* BaPPd in P6_3/mmc: PBEsol (remark: doubtful) phonon contribution to the c-axis resistivity at room temperature 359.7 micro-ohm cm